Calculated properties

Crystal & Space group & Method & Energy above hull [meV/atom] & Cohesive energy [eV/atom] & States at Fermi level [per eV per atom] & Unenhanced Sommerfeld coefficient [mJ/(mol K²)] & Density [g/cm³] & Formation energy with spin-orbit coupling [eV/atom] \\
\hline
PdBiF$_{6}$ & Fm-3m, No. 225 & r²SCAN & 95 & 3.41 & 0.21 & 4.00 & 4.65 & -1.880 \\
MnPt3Zn & C2/c & r²SCAN & 74 & 4.89 & 0.46 & 5.45 & 15.92 & -0.512 \\